Crystal	Symmetry	Method	Result
Cd3HgZn4Te8	R3m	PET-OMat-S (machine-learned potential)	unit cell volume (hexagonal axes) 1582 Å³; number of formula units Z 3
BaSr3Hg4In4	Pm	BEEF-vdW	unit cell volume 382.8 Å³; number of formula units Z 1
RbMnPO4	Pna21	r2SCAN+U	volume of the unit cell 450.2 Å³; number of atoms in the cell 28
TaAs	I4_1md	GGA-PBEsol	volume of the unit cell 136.2 Å³; number of formula units Z 4; volume per atom 17.03 Å³
NaSrZrBiO6	F-43m	MACE-MPA-0 (machine-learned potential)	cell volume V (Z = 4) 587.4 Å³
Sc3RuC4	Immm	LDA	unit-cell volume (Z = 2) 175.9 Å³
SrRuTeO6	P312	GGA-PBEsol	volume of the unit cell 126.7 Å³; number of formula units Z 1
GdAgOS	P4/nmm	MACE-MPA-0 (machine-learned potential)	cell volume V (8 atoms) 140.4 Å³; volume per atom 17.55 Å³
Sc4Sb2AsTe	Cmmm	HISS	volume of the unit cell (Z = 2) 382.9 Å³
Cu5In2Ga3S10	I-4	r²SCAN	cell volume 1569 Å³; number of formula units Z 4
Ba8Ge7SiO24	P1	HSE	unit cell volume 683.2 Å³; number of formula units Z 1; volume per atom 17.08 Å³
Y2InN3	P4/mmm	GGA-PBEsol	unit cell volume 165.8 Å³; number of formula units Z 2; volume per atom 13.82 Å³
Sn2F3I	Cmcm	LDA	unit-cell volume (24 atoms) 499.1 Å³
Y3CuAl3Si2	P-62m	GGA-PBEsol	cell volume (Z = 1) 168.2 Å³
WFe4Be2Si	I4/mcm	r²SCAN	unit cell volume (32 atoms) 364.5 Å³; volume per atom 11.39 Å³
Cd4S3Se	P3m1	GGA-PBE	volume of the unit cell 216.0 Å³; number of formula units Z 1; volume per atom 26.99 Å³
NiZnC4N4	P4_2/mcm	GGA-PBEsol	unit-cell volume 353.8 Å³; number of formula units Z 2
TaRuGe	P-6m2	WC	cell volume V (3 atoms) 45.77 Å³; volume per atom 15.26 Å³
Sr2GeI2	C2/m	r²SCAN	unit cell volume (Z = 4) 767.4 Å³
Ba2AgN	R3m	r2SCAN-L	cell volume (hexagonal axes, 12 atoms) 349.3 Å³; volume per atom 29.11 Å³
HfRuTaO7	P2_1/c	r2SCAN+rVV10	unit cell volume (Z = 8) 902.4 Å³
A-type Sc2O3	-	r²SCAN	unit cell volume (Z = 1) 54.95 Å³
BaLaNiCoO6	R-3	r2SCAN+U	conventional cell volume (hexagonal axes, 60 atoms) 729.6 Å³
Cs3RbBr8	Cm	GGA-PBEsol	cell volume 1042 Å³; number of formula units Z 2
HfCl3	P6_3/mcm	LDA	unit cell volume (8 atoms) 184.6 Å³
CsCd(NO2)3	R3	HSE	unit cell volume (hexagonal axes) 503.2 Å³; number of formula units Z 3
L21 Mn2VGa	-	r2SCAN0	volume of the conventional unit cell (Z = 4) 244.3 Å³
Sr2CaGa2As4	C2/m	MACE-MPA-0 (machine-learned potential)	volume of the conventional unit cell (18 atoms) 462.8 Å³; volume per atom 25.71 Å³
KBi2CuS4	Cmc2_1	r2SCAN+rVV10	unit cell volume (Z = 4) 773.1 Å³
ThNi2H2	P6/mmm	LDA	conventional cell volume (Z = 1) 53.96 Å³
Cs5CuI4	P4/m	r2SCAN+rVV10	unit cell volume (Z = 1) 454.3 Å³; volume per atom 45.43 Å³
InGa2BAs2P2	Cm	r²SCAN	cell volume (16 atoms) 326.3 Å³